DFT results

| compound | symmetry | method | result |
|---|---|---|---|
| Sr3Zn3Bi | #176 | r2SCAN | real part of the dielectric function at 633 nm -2.6; imaginary dielectric function ε2(633 nm) 17 |
| YIr2Al2 | #139 | r2SCAN | real part of the dielectric function at 633 nm -3.9; imaginary dielectric function ε2(633 nm) 19 |
| Zr4Pd7Ga6 | #229 | r2SCAN | real part of the dielectric function at 633 nm 3.7; imaginary dielectric function ε2(633 nm) 16 |
| Ti2TaNb | F-43m | r2SCAN | real part of the dielectric function at 633 nm -1.4; imaginary dielectric function ε2(633 nm) 13 |
| CaAu6Al3 | P1 | r2SCAN | real part of the dielectric function at 633 nm -15; imaginary dielectric function ε2(633 nm) 17 |
| Ba2Mg6Sn3 | #189 | r2SCAN | real part of the dielectric function at 633 nm 12; imaginary dielectric function ε2(633 nm) 22 |
| Nb2NiAu | #123 | r2SCAN | real part of the dielectric function at 633 nm -9.8; imaginary dielectric function ε2(633 nm) 18 |
| Ba3Mg2In7 | #166 | r2SCAN | real part of the dielectric function at 633 nm -10; imaginary dielectric function ε2(633 nm) 20 |
| Sc3Zr3TaN8 | R-3m | r2SCAN | real part of the dielectric function at 633 nm 2.4; imaginary dielectric function ε2(633 nm) 0.90 |
| LaYNiIr | #38 | r2SCAN | real part of the dielectric function at 633 nm 0.34; imaginary dielectric function ε2(633 nm) 24 |
| HfTaN | #12 | r2SCAN | real part of the dielectric function at 633 nm 0.64; imaginary dielectric function ε2(633 nm) 19 |
| HfNbSi2As2 | P4mm | r2SCAN | real part of the dielectric function at 633 nm 16; imaginary dielectric function ε2(633 nm) 15 |
| La3AgZn2 | #123 | r2SCAN | real part of the dielectric function at 633 nm -5.7; imaginary dielectric function ε2(633 nm) 17 |
| Ba2Pt3AuBi4 | P-4m2 | r²SCAN+rVV10 | real part of the dielectric function at 633 nm -2.2; imaginary dielectric function ε2(633 nm) 14 |
| FeB (iron monoboride) | #63 | r2SCAN | real part of the dielectric function at 633 nm 0.25; imaginary dielectric function ε2(633 nm) 17 |
| La4AuC | #15 | r2SCAN | real part of the dielectric function at 633 nm -3.5; imaginary dielectric function ε2(633 nm) 15 |
| Ti3CuAl3Ge2 | #189 | r2SCAN | real part of the dielectric function at 633 nm 1.4; imaginary dielectric function ε2(633 nm) 21 |
| Ru2MoAl | #123 | r2SCAN | real part of the dielectric function at 633 nm 8.4; imaginary dielectric function ε2(633 nm) 30 |
| BaIrZnAl2 | #123 | r2SCAN | real part of the dielectric function at 633 nm 15; imaginary dielectric function ε2(633 nm) 12 |
| Cu2AuAl | #59 | r2SCAN | real part of the dielectric function at 633 nm -15; imaginary dielectric function ε2(633 nm) 8.1 |
| Cu2AsO4 | #141 | r²SCAN+U | real part of the dielectric function at 633 nm 4.1; imaginary dielectric function ε2(633 nm) 0.15 |
| Na3CeF8 | #221 | r2SCAN | real part of the dielectric function at 633 nm 1.8; imaginary dielectric function ε2(633 nm) 0.09 |
| La3Rh2PtSn3 | #189 | r2SCAN | real part of the dielectric function at 633 nm 6.3; imaginary dielectric function ε2(633 nm) 22 |
| LaCo13 | Fm-3c | r2SCAN | imaginary dielectric function ε2(633 nm) 23 |